compound, space group, case, measured, method, result
IrLa5Ge2N, "Cmc21, no. 36", -, -, r2SCAN, mean Bader charge (La) 1.41 e; mean Bader charge (Ir) -1.98 e; mean Bader charge (Ge) -1.66 e; mean Bader charge (N) -1.75 e
FeNiSb6, Pn-3, "(100) surface, no spin", -, r2SCAN, work function 4.59 eV
Co5Cr3O16, Cm, -, -, r2SCAN+U, resistivity times mean free path along worst axis 513 ×10⁻¹⁶ Ω m²; spin polarisation of current 100 %
HgZnTe2 (mercury zinc telluride), "I-42d, no. 122", "(110) facet, Te termination above HgZn, from the bulk band edges", -, r2SCAN+rVV10, surface ionization energy 5.20 eV
InCrO3 (indium chromium oxide), "R-3, no. 148", -, -, r2SCAN+U, field gradient Vzz (In) 5.37 ×10²¹ V/m²; field gradient's asymmetry (In) 0.00; quadrupole coupling size (In) 100 MHz; highest NQR line (In) 16.7 MHz; field gradient Vzz (Cr) 0.76 ×10²¹ V/m²; field gradient's asymmetry (Cr) 0.00
Mg2Cd2ZnS5, Cm, -, -, SevenNet-l3i5 (machine-learned potential), formation energy -0.98 eV per atom
CaZr2Ag2, I4/mmm, on the lattice of CaZr2Pt2, -, MS1, density of states within about 0.2 eV of the Fermi level 1.293 states/eV per atom
CoNi4 intermetallic, "R-3m, no. 166", -1.2% uniaxial strain along [0001], -, PBEsol+DMFT, largest lasting moment of a d shell in the paramagnet 0.920 μB; largest instantaneous moment of a d shell 1.651 μB; mass enhancement of the quasiparticles 2.207
TiRuRhAl, F-43m, -, -, r2SCAN, formation energy -1.05 eV per atom
SrTiO3 (strontium titanium oxide), "P21/m, no. 11", +1.5% uniaxial strain along [001], "unstrained SrTiO3 (Pm-3m): electronic permittivity 6.1 (from refractive index squared), refractive index 2.3853 (at 640 nm)", HLE16, mean electronic relative permittivity 3.218; long-wavelength refractive index (mean over directions) 1.794
HgPb2O2Br2, "C2/m, no. 12", -, -, r2SCAN+rVV10, energy above hull 0.0 meV/atom; cohesive energy 3.29 eV/atom; density 8.33 g/cm³; formation energy with spin-orbit coupling -0.975 eV/atom
Na2CrF4, P21/c, -, -, r2SCAN+U, elastic constant (C11) 80.4 GPa; elastic constant (C12) 40.0 GPa; elastic constant (C13) 36.4 GPa; elastic constant (C22) 72.1 GPa; elastic constant (C23) 30.8 GPa; elastic constant (C33) 101 GPa
BaAlSbS4, P21/m, -, -, r2SCAN+rVV10, elastic constant (C46) -3.2 GPa
CrAgO2F2, "P21/m, no. 11", -, -, r2SCAN + SOC, "orbital moments (spins along [0.56 0.01 1], Ag) 0.009 μB; orbital moments (spins along [0.56 0.01 1], Cr) -0.028 μB; orbital moments (spins along [1 −0.01 −0.15], Ag) 0.029 μB; orbital moments (spins along [1 −0.01 −0.15], Cr) -0.012 μB"
V2MnFe, P4/mmm, -, -, r2SCAN, formation energy -0.15 eV per atom
Zr3BSe2, Fddd, -, -, r2SCAN, field gradient Vzz (B) 0.06 ×10²¹ V/m²; field gradient's asymmetry (B) 0.95; quadrupole coupling size (B) 0.058 MHz; highest NQR line (B) 0.033 MHz